Computed values

Formula  Space group  System  observed  Theory  Remark  Result
Sc5Rh6Sn  Cmmm  -  -  r2SCAN meta-GGA  -  colour CIELAB (L*) 72; colour CIELAB (a*) 3; colour CIELAB (b*) 14; colour CIELAB (C*) 14
ScW2N4  Pnnm  -  -  anisotropic Eliashberg theory in r²SCAN  -  superconducting temperature by anisotropic Eliashberg theory in r2SCAN 12.2 K
AuSbSe  Pc  -  -  r²SCAN+rVV10  -  mean electron mass 0.40 m_e
Mn6PdPt3Ni4  P1  -  -  GGA-PBEsol  not the ground state  density of states within about 0.4 eV of the Fermi level 1.026 states/eV per atom; spin polarisation near the Fermi level -6.29 %; largest spin moment on one atom 3.569 μB
Zr4Cr4MnFe3  Amm2  -  -  r2SCAN meta-GGA  -  field gradient Vzz (Mn) -2.73 ×10²¹ V/m²; field gradient's asymmetry (Mn) 0.19; quadrupole coupling size (Mn) 21.8 MHz; highest NQR line (Mn) 6.50 MHz
HfZr2N4  Cmcm  -  -  r2SCAN meta-GGA  -  volume 12 Å³/atom
Ta4SiC2P  P-6m2  -  -  r2SCAN meta-GGA  -  permittivity at 633 nm (ε1) 2.2; permittivity at 633 nm (ε2) 25
HfPd5Zn  P4/mmm  -  -  r2SCAN meta-GGA  -  volume 16 Å³/atom
LiTlZrBr6  P-31c  -  -  r²SCAN+rVV10  -  hole mass (in the ab plane) 0.88 m_e; hole mass (along c) 0.66 m_e
α-trisilicon tetranitride  -  N vacancy defect, 2a position with (x, y, z) = (0, 0, 0.29)  -  DD-RSH-CAM  -  emission width at 300 K (hole capture at charge -1) 0.72 eV
AlTaO4 (aluminum orthotantalate)  I4_1/a  -  -  r2SCAN meta-GGA  without LO-TO splitting  top optical phonon 836 cm-1
In0.633Al0.367N  P63mc  random alloy  -  r2SCAN meta-GGA  -  mean nearest neighbour distances (In–N) 2.15 Å; mean nearest neighbour distances (Al–N) 1.93 Å
MgO (magnesium monoxide)  Fm-3m  biaxial ε∥ = +1.2%, (110) plane  unstrained MgO (Fm-3m): band gap 7.8 eV (direct)  vdW-DF-cx  -  calculated band gap 4.2 eV
LaPtSiN  P4/nmm  -  -  r2SCAN meta-GGA  -  states at the Fermi level 0.37 per eV per atom
Ta2O3(TeO3)2  P21/c  Te vacancy, site 4e at 0.13 0.64 0.82  -  r²SCAN with HSE06 band edges  -  zero phonon line (hole capture at charge -1) 2.53 eV; relaxation energy (hole capture at charge -1) 1.17 eV; mean phonon energy (hole capture at charge -1) 82 meV; classical barrier to nonradiative capture (hole capture at charge -1) 0.39 eV; emission peak if radiative (hole capture at charge -1) 1.35 eV; emission width at 300 K (hole capture at charge -1) 0.76 eV
Tl2YGaBr6  R3  -  -  r²SCAN+rVV10  -  energy of formation -1.3 eV/atom